{"formula": "Al15CrN16", "sg": "P3m1", "xc": "r2SCAN meta-GGA", "magnetic moment [μB/formula unit]": 0.00}
{"formula": "Ba3Cu3Sc3InO12", "sg": "I222", "xc": "r2SCAN+U", "remark": "the magnetic order is undecided", "magnetic moment per formula unit [μB]": 3.00}
{"formula": "eulytite (Bi4Si3O12)", "xc": "r2SCAN meta-GGA", "total magnetic moment [μB/formula unit]": 0.00}
{"formula": "AgHg2BSe4", "sg": "I-4", "xc": "r2SCANh", "net magnetic moment [μB per formula unit]": 0.00}
{"formula": "YZr2Pt3Sb3Te", "sg": "Cc", "xc": "r2SCAN meta-GGA", "magnetic moment [μB per formula unit]": 0.00}
{"formula": "CuP2", "sg": "P2_1/c", "xc": "r2SCAN meta-GGA", "magnetic moment per formula unit [μB]": 0.00}
{"formula": "VPd6Au2", "sg": "C2/m", "xc": "r2SCAN meta-GGA", "remark": "another spin order may be lower", "total magnetic moment [μB per formula unit]": 1.75}
{"formula": "Bi2Ge3Se6", "sg": "P2_1", "xc": "r2SCAN+D4", "net moment per formula unit [μB]": 0.00}
{"formula": "CoTa2", "sg": "Fm-3m", "xc": "SCAN", "remark": "another spin order may be lower", "net moment per formula unit [μB]": 1.11}
{"formula": "Sr16Co7PdMo8O48", "sg": "P-1", "xc": "r2SCAN+U", "net moment m per formula unit [μ_B]": 3.00}
{"formula": "V2WO8", "sg": "P2_1/c", "xc": "r2SCAN+U", "net moment per formula unit [μB]": 0.00}
{"formula": "Co2TiSi", "sg": "Pnma", "xc": "r2SCAN meta-GGA", "remark": "the magnetic order is undecided", "magnetic moment [μB/formula unit]": 0.00}
{"formula": "RbCrVCl6", "sg": "P-31m", "xc": "HSE06 hybrid DFT", "remark": "another spin order may be lower", "magnetic moment per formula unit [μB]": 6.00}
{"formula": "BaSr8CaSi4Se8", "sg": "P2_1/m", "xc": "r2SCAN meta-GGA", "net moment m per formula unit [μ_B]": 0.00}
{"formula": "MgZn4Se5", "sg": "P3m1", "xc": "r2SCAN meta-GGA", "total spin moment [μB per formula unit]": 0.00}
{"formula": "VW2MoS8", "sg": "P3m1", "xc": "PBE+D3(BJ)", "remark": "another spin order may be lower", "total magnetic moment per formula unit [μB]": 0.78}